Computed values

## Th3Sb4 in I-43d
r2SCAN+rVV10 results
cell volume (Z = 4): 836.4 Å³

## CaPtAl in P4/nmm
DFT (r2SCAN) results
cell volume (Z = 2): 126.1 Å³

## VBO₄ in C222₁
DFT (r2SCAN) results
cell volume: 329.5 Å³
number of atoms in the cell: 24

## LiAlB₂ in R3m
DFT (r2SCAN) results
cell volume (hexagonal axes, 12 atoms): 132.7 Å³

## Sn8Ge7C in F-43m
PET-OMat-S (machine-learned potential) results
cell volume (Z = 4): 1799 Å³
volume per atom: 28.12 Å³

## Ti₅Al₂ in C2/m
HISS results
cell volume: 230.1 Å³
number of formula units Z: 2
volume per atom: 16.44 Å³

## Si2GeC in P-4m2
DFT-PBEsol results
cell volume (Z = 1): 60.79 Å³
volume per atom: 15.20 Å³

## Sc₁₀Ge₆C in P-31m
DFT (r2SCAN) results
cell volume (17 atoms): 324.0 Å³
volume per atom: 19.06 Å³